DFT results

monoclinic NbWGe2Si2 (C2/m) by DFT-r2SCAN -> cell volume (12 atoms) 177.7 Å³, volume per atom 14.81 Å³